Simulation summary

r2SCAN predicts that ordered Hf0.2Zr0.8Ru (space group P4/mmm, No. 123) has a theoretical electronic band gap E_g with SOC included of 0.00 eV.

HSE06 gives La2Pt4AsP3 (space group P-4m2, No. 115) a theoretical electronic band gap E_g with SOC included of 0.00 eV.

r2SCAN gives ZrRhIrCu (space group Pmmm) a theoretical electronic band gap E_g with SOC included of 0.00 eV.

r2SCAN gives FePt3Cu (space group C2/c, No. 15) a theoretical electronic band gap E_g with SOC included of 0.00 eV.

HSE06 gives a randomly substituted solid solution of CuAl(Te1−xSex)2 (x = 0.896) (space group I-42d, No. 122) a theoretical electronic band gap E_g with SOC included of 2.19 eV and a theoretical band gap bowing parameter of 1.05 eV.

HSE06 gives Sr3Al2Sb4 (space group C2/m, No. 12) a theoretical electronic band gap E_g with SOC included of 0.00 eV.

r2SCAN+rVV10 gives Ba2InGeTe5 (space group Cmc2_1, No. 36) a theoretical electronic band gap E_g with SOC included of 0.00 eV.

HSE06 predicts that Li6Sb2S7 (space group C2/m, No. 12) has a theoretical electronic band gap E_g with SOC included of 0.00 eV.

HSE06 predicts that Ba8Te4Se3S (space group R-3m, No. 166) has a theoretical electronic band gap E_g with SOC included of 2.11 eV.

r2SCAN predicts that Sc6Mg5Tl (space group Cmmm, No. 65) has a theoretical electronic band gap E_g with SOC included of 0.00 eV.

r2SCAN predicts that La3Cu2Sn2 (space group Immm, No. 71) has a theoretical electronic band gap E_g with SOC included of 0.00 eV.

r2SCAN+rVV10 predicts that Sr2In2Bi2Sb (space group C2/m, No. 12) has a theoretical electronic band gap E_g with SOC included of 0.00 eV.